Compound  Space group  Method  Result
orthorhombic La2ScHfPt2  #72  DFT (r2SCAN)  per-atom electron population of the occupied La(5d) states 2.3; lanthanum 5d band centre (filled states only, Fermi level at zero) -1.53 eV; per-atom electron population of the occupied La(4f) states 0.1; lanthanum 4f band centre (filled states only, Fermi level at zero) -1.84 eV; per-atom electron population of the occupied Sc(3d) states 1.8; scandium 3d band centre (filled states only, Fermi level at zero) -2.02 eV
hexagonal Hf5CuPb3  #193  DFT (r2SCAN)  per-atom electron population of the occupied Hf(5d) states 3.1; hafnium 5d band centre (filled states only, Fermi level at zero) -1.85 eV; per-atom electron population of the occupied Cu(3d) states 9.6; copper 3d band centre (filled states only, Fermi level at zero) -3.56 eV; per-atom electron population of the occupied Pb(6s) states 1.4; lead 6s band centre (filled states only, Fermi level at zero) -9.49 eV
C4H10CuIN2  C2/m  r²SCAN+rVV10  per-atom electron population of the occupied C(2p) states 2.7; DOS-weighted average of E − E_VBM over occupied C 2p states -7.09 eV; per-atom electron population of the occupied I(5p) states 5.6; DOS-weighted average of E − E_VBM over occupied I 5p states -3.19 eV
hexagonal NbNiZn  #194  DFT (r2SCAN)  per-atom electron population of the occupied Nb(4d) states 4.7; niobium 4d band centre (filled states only, Fermi level at zero) -2.67 eV; per-atom electron population of the occupied Ni(3d) states 8.9; nickel 3d band centre (filled states only, Fermi level at zero) -2.19 eV; per-atom electron population of the occupied Zn(3d) states 9.9; zinc 3d band centre (filled states only, Fermi level at zero) -7.65 eV